Calculated properties

## Hf3TcCl2 (P4mm)
r²SCAN results
minimum plasma frequency over all directions: 0.46 eV
maximum plasma frequency over all directions: 3.16 eV
r.m.s. velocity on the Fermi surface: 2.92 10⁵ m/s
ρ × λ: 23.8 10⁻¹⁶ Ω m²
ρλ along the best axis: 16.1 10⁻¹⁶ Ω m²
ρλ figure of merit along the least favorable axis: 637.6 10⁻¹⁶ Ω m²